Task: estimate the r²SCAN result for NbMo3 [P2/m].
Answer: volume of the unit cell 64.56 Å³ and number of atoms in the cell 4

Q: What does PBE give for mohite (Cu2SnS3)?
A: The volume of the unit cell is 494.8 Å³ and the number of formula units Z is 4.

Task: estimate the rMS-RPBEl result for Ca2Ir3Pb [R-3m, rhombohedral].
Answer: volume of the unit cell (hexagonal axes) 357.6 Å³ and number of formula units Z 3

Task: estimate the r²SCAN+D3(BJ) result for C5H2BrI2N [P21/c].
Answer: volume of the unit cell 807.8 Å³, number of atoms in the cell 44 and volume per atom 18.36 Å³

Task: estimate the PBEsol result for ZnCd7SeTe7 [Pmm2, orthorhombic].
Answer: volume of the unit cell (16 atoms) 521.3 Å³

Q: What does r²SCAN+rVV10 give for RaAgAmSe3 [Cmcm, orthorhombic]?
A: The volume of the unit cell (24 atoms) is 678.5 Å³.

Task: estimate the r²SCAN result for NiPdAs [P-62m].
Answer: volume of the unit cell (Z = 3) 124.0 Å³

Q: What does PBEsol give for Cu6SnWSeS7 [R3m]?
A: The volume of the unit cell (hexagonal axes, 48 atoms) is 946.8 Å³.

Q: What does PBE give for Ag2InScO4 [P-3m1]?
A: The volume of the unit cell (8 atoms) is 117.5 Å³ and the volume per atom is 14.69 Å³.

Task: estimate the PBEsol result for Cd2SeS [Cm, monoclinic].
Answer: volume of the unit cell 423.7 Å³ and number of formula units Z 4

Q: What does PET-OMat-S (machine-learned potential) give for Be3MnAu3Hg [R3, rhombohedral]?
A: The volume of the unit cell (hexagonal axes) is 351.4 Å³ and the number of formula units Z is 3.

Task: estimate the LDA result for SnGeAs2Se2 [Pnna, orthorhombic].
Answer: volume of the unit cell 617.1 Å³ and number of atoms in the cell 24